{"formula": "GeS3", "sg": "C2, monoclinic", "xc": "r²SCAN+rVV10", "volume of the unit cell [Å³]": 780.2, "number of formula units Z": 8}
{"formula": "Ti4Ge2SnPb", "sg": "P2/m, monoclinic", "xc": "DFT-PBEsol", "volume of the unit cell [Å³]": 152.2, "number of atoms in the cell": 8}
{"formula": "K3Sc2V2F13", "sg": "I4/mmm", "xc": "r²SCAN+U", "volume of the unit cell (40 atoms) [Å³]": 538.4}
{"formula": "PaHfTc2", "sg": "Fm-3m", "xc": "DFT (r2SCAN)", "volume of the unit cell [Å³]": 299.4, "number of atoms in the cell": 16}
{"formula": "NbMo4WCN5", "sg": "Pm, monoclinic", "xc": "hybrid DFT (HSE06)", "volume of the unit cell [Å³]": 120.7, "number of formula units Z": 1}
{"formula": "B2 PdAl", "xc": "optB88-vdW", "volume of the unit cell [Å³]": 29.35, "number of formula units Z": 1}
{"formula": "TaTi2SiC4", "sg": "P3m1", "xc": "MACE-MPA-0 (machine-learned potential)", "volume of the unit cell (Z = 1) [Å³]": 101.9}
{"formula": "HfW5Ga2", "sg": "P-4m2, tetragonal", "xc": "hybrid DFT (HSE06)", "volume of the unit cell (Z = 1) [Å³]": 127.1, "volume per atom [Å³]": 15.88}
{"formula": "Pt2CuAl5", "sg": "Pm, monoclinic", "xc": "DFT-PBEsol", "volume of the unit cell [Å³]": 116.9, "number of atoms in the cell": 8}
{"formula": "CuHgSeI", "sg": "P2/m, monoclinic", "xc": "HSE06+D3", "volume of the unit cell [Å³]": 428.0, "number of atoms in the cell": 16}
{"formula": "Pb3SnO", "sg": "Pm-3m, cubic", "xc": "hybrid DFT (HSE06)", "volume of the unit cell [Å³]": 127.7, "number of atoms in the cell": 5}
{"formula": "Li2AuBi", "sg": "Fm-3m, cubic", "xc": "DFT (r2SCAN)", "volume of the unit cell (16 atoms) [Å³]": 288.8}
{"formula": "fluorite cadmium fluoride", "sg": "Fm-3m, cubic", "xc": "AM05", "volume of the unit cell (Z = 4) [Å³]": 159.7, "volume per atom [Å³]": 13.31}
{"formula": "RbYbO2", "sg": "R-3m, rhombohedral", "xc": "DFT (r2SCAN)", "volume of the unit cell (hexagonal axes, 12 atoms) [Å³]": 197.0, "volume per atom [Å³]": 16.42}
{"formula": "TiTaCo2", "sg": "P4/mmm", "xc": "DFT (r2SCAN)", "volume of the unit cell [Å³]": 52.96, "number of atoms in the cell": 4, "volume per atom [Å³]": 13.24}
{"formula": "Cs5Cd2Tl11", "sg": "Amm2, orthorhombic", "xc": "DFT (r2SCAN)", "volume of the unit cell (36 atoms) [Å³]": 1409, "volume per atom [Å³]": 39.14}
{"formula": "AlIn5P3As3", "sg": "Cm, monoclinic", "xc": "DFT-PBE", "volume of the unit cell (24 atoms) [Å³]": 642.3}
{"formula": "ordered Hf0.5Ti0.5O2", "sg": "Pmmm, orthorhombic", "xc": "PET-OMat-S (machine-learned potential)", "volume of the unit cell (12 atoms) [Å³]": 141.0}
{"formula": "In2C3N6", "sg": "C2/m, monoclinic", "xc": "DFT (r2SCAN)", "volume of the unit cell [Å³]": 254.9, "number of atoms in the cell": 22}
{"formula": "BiMg2VO6", "sg": "Pnma, orthorhombic", "xc": "DFT-PBEsol", "volume of the unit cell (40 atoms) [Å³]": 526.0}
{"formula": "Na2AgI2Cl", "sg": "Immm, orthorhombic", "xc": "DFT (LDA)", "volume of the unit cell [Å³]": 315.6, "number of formula units Z": 2}
{"formula": "Zn3HgSSeTe2", "sg": "Cm", "xc": "AM05", "volume of the unit cell [Å³]": 415.2, "number of atoms in the cell": 16}
{"formula": "Y3Ru2Au", "sg": "P4/mmm", "xc": "DFT (r2SCAN)", "volume of the unit cell [Å³]": 124.1, "number of atoms in the cell": 6}
{"formula": "CdTl6Sb", "sg": "Fm-3m, cubic", "xc": "DFT (r2SCAN)", "volume of the unit cell [Å³]": 942.1, "number of formula units Z": 4}
{"formula": "CdGeTeO6", "sg": "P312, trigonal", "xc": "hybrid DFT (HSE06)", "volume of the unit cell (9 atoms) [Å³]": 107.9}
{"formula": "Mg3ZnIn2", "sg": "Ibam, orthorhombic", "xc": "DFT (r2SCAN)", "volume of the unit cell [Å³]": 533.8, "number of formula units Z": 4}
{"formula": "YAl2 (yttrium dialuminide)", "sg": "P6_3/mmc, hexagonal", "xc": "DFT (r2SCAN)", "volume of the unit cell [Å³]": 242.6, "number of atoms in the cell": 12, "volume per atom [Å³]": 20.22}
{"formula": "LiCaF3", "sg": "R3c, rhombohedral", "xc": "DFT (r2SCAN)", "volume of the unit cell (hexagonal axes) [Å³]": 343.5, "number of atoms in the cell": 30}
{"formula": "KAg5F8", "sg": "P1, triclinic", "xc": "DFT (r2SCAN)", "volume of the unit cell [Å³]": 212.4, "number of atoms in the cell": 14}
{"formula": "NaYVWO6", "sg": "P2_1, monoclinic", "xc": "r²SCAN+U", "volume of the unit cell (20 atoms) [Å³]": 228.4}
{"formula": "β-mercury sulfide", "xc": "DFT (r2SCAN)", "volume of the unit cell (8 atoms) [Å³]": 208.4, "volume per atom [Å³]": 26.05}
{"formula": "Cu2CoIrS4", "sg": "Pm, monoclinic", "xc": "N12", "volume of the unit cell (8 atoms) [Å³]": 134.2}